Simulation summary

rev-vdW-DF2 gives Ti2ReS2Se4 in P3m1, No. 156 a unit-cell volume of 190.3 Å³ and a number of atoms in the cell of 9.